DFT results

Sc2Ni4Pd2B [P4/mmm] by r2SCAN => bulk resistivity times mean free path along the axis where the product is largest 39.5 ×10⁻¹⁶ Ω m²
ZrNb3In2C2 [P3m1] by r2SCAN => bulk resistivity times mean free path along the axis where the product is largest 37.1 ×10⁻¹⁶ Ω m²
Li2Pd3Al [P-3m1] by r2SCAN => bulk resistivity times mean free path along the axis where the product is largest 19.3 ×10⁻¹⁶ Ω m²
LaRu2Sb2 [P4/nmm] by r2SCAN => bulk resistivity times mean free path along the axis where the product is largest 53.6 ×10⁻¹⁶ Ω m²
CrNiSb2 [P-3m1] by r2SCAN => bulk resistivity times mean free path along the axis where the product is largest 29.0 ×10⁻¹⁶ Ω m²
V4Cr3Co [Pmmm] by r2SCAN => bulk resistivity times mean free path along the axis where the product is largest 14.9 ×10⁻¹⁶ Ω m², degree of transport spin polarisation -23 %
MgAg8 [I4/mmm] by r2SCAN => bulk resistivity times mean free path along the axis where the product is largest 10.5 ×10⁻¹⁶ Ω m²
Nb6CP2 [C2/m] by r2SCAN => bulk resistivity times mean free path along the axis where the product is largest 19.2 ×10⁻¹⁶ Ω m²
Ba3Al2Si2 [Immm] by r2SCAN => bulk resistivity times mean free path along the axis where the product is largest 441 ×10⁻¹⁶ Ω m²
Ca3CuAg3 [C2/m] by r2SCAN => bulk resistivity times mean free path along the axis where the product is largest 24.3 ×10⁻¹⁶ Ω m²
HfCu2Ga2 [P4/nmm] by r2SCAN => bulk resistivity times mean free path along the axis where the product is largest 14.7 ×10⁻¹⁶ Ω m²
Ac2MgRhO6 [P21/c] by r2SCAN => bulk resistivity times mean free path along the axis where the product is largest 219 ×10⁻¹⁶ Ω m², degree of transport spin polarisation -100 %
Rh2PtInB [P4/mmm] by r2SCAN => bulk resistivity times mean free path along the axis where the product is largest 98.0 ×10⁻¹⁶ Ω m²
Nb2V4Mo3 [C2/m] by r2SCAN => bulk resistivity times mean free path along the axis where the product is largest 8.74 ×10⁻¹⁶ Ω m², degree of transport spin polarisation 14 %
LaNiP2 [I-4m2] by r2SCAN => bulk resistivity times mean free path along the axis where the product is largest 18.0 ×10⁻¹⁶ Ω m²
CaPtAs [I41md] by r2SCAN => bulk resistivity times mean free path along the axis where the product is largest 52.0 ×10⁻¹⁶ Ω m²
Fe3Ni6Zn [P21/m] by r2SCAN => bulk resistivity times mean free path along the axis where the product is largest 14.1 ×10⁻¹⁶ Ω m², degree of transport spin polarisation 80 %
La4GeAsS2 [P2/m] by r2SCAN+rVV10 => bulk resistivity times mean free path along the axis where the product is largest 30.6 ×10⁻¹⁶ Ω m²
Ti4WBi2 [I4/mcm] by r2SCAN => bulk resistivity times mean free path along the axis where the product is largest 81.5 ×10⁻¹⁶ Ω m²
Sr2AuIn7 [P-4m2] by r2SCAN => bulk resistivity times mean free path along the axis where the product is largest 68.8 ×10⁻¹⁶ Ω m²
SrAg4Ga2 [P42/mnm] by r2SCAN => bulk resistivity times mean free path along the axis where the product is largest 16.7 ×10⁻¹⁶ Ω m²
PtCu2Au3 [C2/m] by r2SCAN => bulk resistivity times mean free path along the axis where the product is largest 14.5 ×10⁻¹⁶ Ω m²
SrPt2Al [R-3m] by r2SCAN => bulk resistivity times mean free path along the axis where the product is largest 24.8 ×10⁻¹⁶ Ω m²
Ba3Pd4Ag2 [C2/m] by r2SCAN => bulk resistivity times mean free path along the axis where the product is largest 58.0 ×10⁻¹⁶ Ω m²
CaPdAsO6 [P312] by r2SCAN => bulk resistivity times mean free path along the axis where the product is largest 53.5 ×10⁻¹⁶ Ω m², degree of transport spin polarisation -100 %
Fe4Ni5Pt4 [I4/m] by r2SCAN => bulk resistivity times mean free path along the axis where the product is largest 17.3 ×10⁻¹⁶ Ω m², degree of transport spin polarisation 73 %
ZrIr3 [P63/mmc] by r2SCAN => bulk resistivity times mean free path along the axis where the product is largest 10.4 ×10⁻¹⁶ Ω m²
Li3PaNp2Te6 [C2/m] by r2SCAN+rVV10 => bulk resistivity times mean free path along the axis where the product is largest 114 ×10⁻¹⁶ Ω m², degree of transport spin polarisation 99 %
Ti2Al [Pnma] by r2SCAN => bulk resistivity times mean free path along the axis where the product is largest 42.6 ×10⁻¹⁶ Ω m²
LaRh2SnP [P4/nmm] by r2SCAN => bulk resistivity times mean free path along the axis where the product is largest 29.6 ×10⁻¹⁶ Ω m²
LaNi2Al9 [I41/amd] by r2SCAN => bulk resistivity times mean free path along the axis where the product is largest 22.2 ×10⁻¹⁶ Ω m²
Ti5Ta4Nb2 [P-1] by r2SCAN => bulk resistivity times mean free path along the axis where the product is largest 11.4 ×10⁻¹⁶ Ω m², degree of transport spin polarisation -3 %